[r2SCAN] PdSc3Zn2 (space group P-3m1, #164): bandwidth of hyperbolic dispersion = 0.00 eV, average interband ε₂ between 800 and 2500 nm = 21